DFT results

Within DFT-r2SCAN, Ba2BiV3O11 (space group P2_1/c) is found to have a Ba 5p electron count per atom (filled states) of 5.9, a DOS-weighted average of E − E_VBM over occupied Ba 5p states of -10.11 eV, a Bi 6s electron count per atom (filled states) of 1.8, a DOS-weighted average of E − E_VBM over occupied Bi 6s states of -7.41 eV, a Bi 6p electron count per atom (filled states) of 1.2 and a DOS-weighted average of E − E_VBM over occupied Bi 6p states of -3.62 eV.
Fe2Ti3W(PO4)6 (space group P1) was studied in r2SCAN+U, where its P 3p electron count per atom (filled states) equals 1.0, its DOS-weighted average of E − E_VBM over occupied P 3p states equals -7.66 eV, its O 2p electron count per atom (filled states) equals 5.0 and its DOS-weighted average of E − E_VBM over occupied O 2p states equals -5.43 eV.